Calculated properties

According to DFT-r2SCAN, ThOsGe₂ in Cmcm has a cell volume of 324.5 Å³ and a number of atoms in the cell of 16.